{"formula": "SrAu3Ge", "sg": "P4/nmm", "case": "(100) surface, a half-occupied layer of Au termination above SrAuGe", "xc": "r2SCAN", "specific surface energy [J m⁻²]": 0.67}
{"formula": "Ca2Zn2Ga", "sg": "C2/c", "xc": "r2SCAN", "L* (CIELAB colour)": 85, "a* value": 2, "CIELAB b*": 6, "colour coordinate C* (CIELAB)": 6}
{"formula": "SrMg2S3", "sg": "P-3m1", "case": "Mg vacancy", "xc": "r2SCAN with HSE06 band edges", "remark": "further charges may be stable", "ZPL of the conduction-band-to-defect transition (initial charge state +2) [eV]": 2.31, "lattice reorganization energy λ (e⁻ capture, initial q = +2) [eV]": 1.53, "average phonon energy for electron capture in charge state +2 [meV]": 26, "lower limit of the Huang-Rhys parameter for electron capture at q = +2": 59.8, "classical energy barrier to non-radiative electron capture by the defect in charge state +2 [eV]": 0.10, "emission peak energy for radiative electron capture in charge state +2 [eV]": 0.79}
{"formula": "HfMoSi2C4", "sg": "P3m1", "case": "+2% biaxial strain in the (0001) plane, other dimensions held", "xc": "SOGGA11", "strain energy [meV per atom]": 13.49, "⟨σ_∥⟩ (tension positive) [GPa]": 8.601}
{"formula": "BaMoSe3", "sg": "P63/mmc", "xc": "MS1", "magnetization M [Bohr magnetons per atom]": 0.30}
{"formula": "MgGa2SnN4", "sg": "I-42m", "xc": "G0W0 with spin-orbit coupling", "calculated energy gap [eV]": 2.67}
{"formula": "ordered SrTe0.8Se0.2", "sg": "I4/mmm", "xc": "r2SCAN+rVV10", "constant-volume specific heat capacity at 298 K [J/(g K)]": 0.238}
{"formula": "GaAl2Te3", "sg": "C2/m", "xc": "r2SCAN+rVV10", "C46 [GPa]": 7.9}